Calculated properties

hexagonal AgCuSc2O4 [P-6m2, No. 187] / DFT-r2SCAN / vibrational entropy (50 K): 19.2 J/(mol K) / vibrational entropy (100 K): 54.4 J/(mol K) / vibrational entropy (200 K): 122.4 J/(mol K) / vibrational entropy (298 K): 180.0 J/(mol K) / vibrational entropy (600 K): 302.4 J/(mol K) / vibrational entropy (1000 K): 400.8 J/(mol K)
type-I clathrate Ba4Au3Si20 / DFT-r2SCAN / vibrational entropy (50 K): 94 J/(mol K) / vibrational entropy (100 K): 254 J/(mol K) / vibrational entropy (200 K): 545 J/(mol K) / vibrational entropy (298 K): 767 J/(mol K) / vibrational entropy (600 K): 1204 J/(mol K) / vibrational entropy (1000 K): 1539 J/(mol K)
CoTaTe2 [P3m1] / r2SCAN+rVV10 / vibrational entropy (50 K): 15.6 J/(mol K) / vibrational entropy (100 K): 49.6 J/(mol K) / vibrational entropy (200 K): 103.6 J/(mol K) / vibrational entropy (298 K): 140.4 J/(mol K) / vibrational entropy (600 K): 208.0 J/(mol K) / vibrational entropy (1000 K): 258.4 J/(mol K)
CsSCN [Pnma] / r2SCAN+rVV10 / vibrational entropy (50 K): 29.6 J/(mol K) / vibrational entropy (100 K): 64.0 J/(mol K) / vibrational entropy (200 K): 108.4 J/(mol K) / vibrational entropy (298 K): 138.4 J/(mol K) / vibrational entropy (600 K): 197.2 J/(mol K) / vibrational entropy (1000 K): 244.0 J/(mol K)
tetragonal Na6CeO5 [I4mm, No. 107] / DFT-r2SCAN / vibrational entropy (50 K): 18 J/(mol K) / vibrational entropy (100 K): 79 J/(mol K) / vibrational entropy (200 K): 205 J/(mol K) / vibrational entropy (298 K): 304 J/(mol K) / vibrational entropy (600 K): 498 J/(mol K) / vibrational entropy (1000 K): 647 J/(mol K)
tetragonal Ag2MnGeTe4 [I-42m, No. 121] / r2SCAN+rVV10 / vibrational entropy (50 K): 80.8 J/(mol K) / vibrational entropy (100 K): 169.6 J/(mol K) / vibrational entropy (200 K): 289.6 J/(mol K) / vibrational entropy (298 K): 365.6 J/(mol K) / vibrational entropy (600 K): 502.4 J/(mol K) / vibrational entropy (1000 K): 604.0 J/(mol K)
tetragonal LuOBr [P4/nmm, No. 129] / r2SCAN+rVV10 / vibrational entropy (50 K): 12.9 J/(mol K) / vibrational entropy (100 K): 35.7 J/(mol K) / vibrational entropy (200 K): 69.9 J/(mol K) / vibrational entropy (298 K): 94.2 J/(mol K) / vibrational entropy (600 K): 142.2 J/(mol K) / vibrational entropy (1000 K): 179.4 J/(mol K)
tetragonal NbOBr3 [P-42_1m, No. 113] / r2SCAN+rVV10 / vibrational entropy (50 K): 32.5 J/(mol K) / vibrational entropy (100 K): 76.0 J/(mol K) / vibrational entropy (200 K): 139.5 J/(mol K) / vibrational entropy (298 K): 183.0 J/(mol K) / vibrational entropy (600 K): 265.0 J/(mol K) / vibrational entropy (1000 K): 327.5 J/(mol K)